Computed values

At the DFT-r2SCAN level, Ta6VMn5 in Cmmm shows a mean Bader basin volume (Ta) of 15.2 Å³, a mean Bader basin volume (V) of 11.5 Å³ and a mean Bader basin volume (Mn) of 14.0 Å³. According to DFT-r2SCAN, Ba2AgAu3As4 (barium silver gold arsenide) in P-4m2, No. 115 has a mean Bader basin volume (Ba) of 25.6 Å³, a mean Bader basin volume (Ag) of 20.3 Å³, a mean Bader basin volume (Au) of 23.9 Å³ and a mean Bader basin volume (As) of 22.4 Å³. According to DFT-r2SCAN, Zr3RhS (zirconium rhodium sulfide) in Cmcm, No. 63 has a mean Bader basin volume (Zr) of 16.4 Å³, a mean Bader basin volume (Rh) of 27.6 Å³ and a mean Bader basin volume (S) of 21.2 Å³. At the r2SCAN+U+rVV10 level, Ba2MnI6 in P21/c shows a mean Bader basin volume (Ba) of 28.4 Å³, a mean Bader basin volume (Mn) of 13.7 Å³ and a mean Bader basin volume (I) of 48.1 Å³.